Within DFT (r2SCAN), hexagonal LiLuPb (P6_3mc, no. 186) is found to have a net moment per formula unit of 0.00 μB. Cs5KAsI3 (C2/m) was studied in r²SCAN+rVV10, where its net magnetic moment equals 0.00 μB per formula unit.